Calculated properties

Calculations on V5Al [Cmmm] with r2SCAN+D3(BJ) yield a cell volume of 159.7 Å³ and a number of atoms in the cell of 12.
Calculations on ordered Hg$_{0.5}$Zn$_{0.5}$Se [P$\bar{4}$m2, tetragonal] with r2SCAN+D3(BJ) yield a cell volume (4 atoms) of 102.2 Å³ and a volume per atom of 25.55 Å³.
With PET-OMat-S (machine-learned potential), we obtain for ZrTiW [Imma] a cell volume (12 atoms) of 225.1 Å³ and a volume per atom of 18.76 Å³.
With r²SCAN, we obtain for the Ag-Zn-Ga compound AgZn$_{6}$Ga$_{12}$ [R$\bar{3}$, rhombohedral] a cell volume (hexagonal axes, Z = 3) of 1005 Å³.
Calculations on the Sc-Ru-Ni compound Sc$_{2}$RuNi [P4/mmm, tetragonal] with AM05 yield a cell volume of 62.40 Å³, a number of formula units Z of 1 and a volume per atom of 15.60 Å³.
With GGA-PBEsol, we obtain for gadolinium nickel silicide (GdNi$_{4}$Si) [Cmmm, orthorhombic] a cell volume of 158.7 Å³, a number of formula units Z of 2 and a volume per atom of 13.23 Å³.
Calculations on rubidium chloride (RbCl$_{2}$) [P$\bar{1}$, triclinic] with PET-MAD-S 1.6 (machine-learned potential) yield a cell volume (6 atoms) of 215.2 Å³.
Calculations on lithium vanadium niobium oxide (Li$_{2}$VNbO$_{6}$) [Fm$\bar{3}$m, cubic] with revTPSS yield a cell volume of 458.3 Å³ and a number of formula units Z of 4.
Calculations on Pd$_{2}$Bi$_{2}$TeSe [P2$_{1}$, monoclinic] with optB88-vdW yield a cell volume of 304.1 Å³ and a number of formula units Z of 2.
Calculations on calcium lead titanium oxide (CaPbTi$_{2}$O$_{6}$) [P4mm, tetragonal] with r²SCAN yield a cell volume of 123.2 Å³ and a number of formula units Z of 1.
With r²SCAN, we obtain for the Zr-Sn compound Zr$_{3}$Sn [Pm$\bar{3}$m, cubic] a cell volume (Z = 1) of 89.20 Å³ and a volume per atom of 22.30 Å³.
With MACE-MPA-0+D3(BJ) (machine-learned potential), we obtain for tin zinc oxide (Sn$_{2}$ZnO$_{3}$) [Pmn2$_{1}$, orthorhombic] a cell volume (12 atoms) of 231.7 Å³.
Calculations on the Mn-Pt-Co compound MnPt$_{2}$Co [P3m1, trigonal] with PET-OMat-S (machine-learned potential) (remark: not the ground state) yield a cell volume of 56.75 Å³ and a number of atoms in the cell of 4.
Calculations on Cs$_{5}$NaH$_{4}$F$_{2}$ [Cmmm, orthorhombic] with DFT-LDA yield a cell volume of 603.8 Å³ and a number of formula units Z of 2.
With r2SCAN+rVV10, we obtain for AuInMoS4 [P21] a cell volume of 596.1 Å³, a number of atoms in the cell of 28 and a volume per atom of 21.29 Å³.
Calculations on half-Heusler LiInGe [F$\bar{4}$3m, cubic] with GGA-PBEsol yield a cell volume of 248.8 Å³ and a number of formula units Z of 4.